formula, symmetry, method, cell volume [Å³], number of atoms in the cell
η-Sn4Au, Ccce, "PET-OMat (a learned potential that was trained on PBE), at its own relaxed structure and not DFT's", 528.8, 20